## B3Cd4LuO10 (space group Cm, #8), using the r²SCAN-relaxed structure
TASK results
theoretical band gap: 3.78 eV

## Cl4I2TcTl2 (space group C2/m, #12)
r2SCAN+rVV10 results
Curie–Weiss temperature: -69 K